First-principles data

1. MoSe2 (0001) [P6_3/mmc]/Pd3P2S8 (0001) [P-3m1] heterointerface: r²SCAN+rVV10 with HSE06 band edges valence offset (film less substrate) 1.52 eV, conduction offset (film less substrate) 0.394 eV
2. Hf4ZnInC2 (P-6m2): DFT (r2SCAN) (remark: metallic, and in good metals electrons carry most of the heat) bulk over shear modulus 1.72, longitudinal sound speed 4.63 km/s, transverse sound speed 2.65 km/s, mean sound speed 2.95 km/s, Debye temperature 341 K, minimum lattice thermal conductivity 0.84 W/(m K)
3. BaPdAuSn2 (P4/nmm): DFT (r2SCAN) interband ε2 (0.5 eV) 55, interband ε2 (0.75 eV) 34, interband ε2 (1 eV) 27, interband ε2 (1.25 eV) 23, interband ε2 (1.5 eV) 22, interband ε2 (2 eV) 13
4. Cu2HfTe2Se (C2/m), Hf-on-Cu antisite, site 4i at 0.05 0 0.16, in the growth that favours it most: r²SCAN with HSE06 band edges formation energy with Fermi level at valence band top (charge +3) 2.64 eV, formation energy with Fermi level at valence band top (charge +2) 2.48 eV, formation energy with Fermi level at valence band top (charge +1) 2.60 eV, formation energy with Fermi level at valence band top (charge 0) 3.23 eV, formation energy with Fermi level at valence band top (charge -1) 4.24 eV, formation energy with Fermi level at valence band top (charge -2) 5.38 eV
5. ordered Na1.5Li0.5SnO3 (C2/m): DFT (r2SCAN) field gradient Vzz (Li) 0.026 ×10²¹ V/m², field gradient's asymmetry (Li) 0.24, quadrupole coupling size (Li) 0.025 MHz, highest NQR line (Li) 0.013 MHz, field gradient Vzz (Sn) 3.66 ×10²¹ V/m², field gradient's asymmetry (Sn) 0.17
6. TiIrPtZn (I-4m2): DFT (r2SCAN) formation energy -0.8 eV/atom
7. Ag2SbTeSe2 (Cmc2_1): r²SCAN+rVV10 calculated band gap 0.0 eV
8. BiRuTe (P21/c), at 600 K: DFT (r2SCAN) frequency below which heat is carried in 100 nm grains (50%) 57 cm-1, frequency below which heat is carried in 100 nm grains (90%) 121 cm-1
9. Rb6O(AsO4)Cl (F-43m): r²SCAN+rVV10 shifted to the HSE06 gap onset of direct absorption at 10 per μm 4.04 eV, direct absorption at 589 nm 0.00 per μm, efficiency of an ideal solar cell 0.5 μm thick by direct absorption 4.5 %
10. ThSiSe (I4/mmm): HSE06 + SOC undoped Seebeck coefficient with scattering by density of states (600 K) 24 μV/K, undoped Seebeck coefficient with scattering by density of states (900 K) 26 μV/K
11. K3UCl6 (P21/c): r²SCAN+U shifted to the HSE06 gap refractive index at long wavelengths 1.64, electronic permittivity 2.69, refractive index at 589 nm 1.68, birefringence at long wavelengths 0.008, birefringence at 589 nm 0.009, Abbe number 19
12. CoMnCr4S8 (F-43m), at 600 K: DFT (r2SCAN) lattice thermal conductivity 9.3 W/(m K), isotopically pure lattice thermal conductivity 9.3 W/(m K), lattice thermal conductivity in 100 nm grains 5.1 W/(m K), lattice thermal diffusivity 4.1 mm²/s, isochoric heat capacity 2.24 MJ/(m³ K), heat capacity weighted anharmonic linewidth percent of frequency 1.2
13. Ca2VO4 (Pbam), (111) face, terminated by 2 O, with CaO beneath: r²SCAN+U surface energy 0.8 J/m2
14. AgGeH2F8 (P-1): r²SCAN+rVV10 distance to the next valence band of its spin 0.18 eV
15. ordered BeMgSe0.5Te1.5 (P-4m2): DFT (PBEsol) volume 26 Å³/atom
16. CrPd12Te3 (P4/mmm): DFT (r2SCAN) states at Fermi level with spin-orbit coupling 0.88 per eV per atom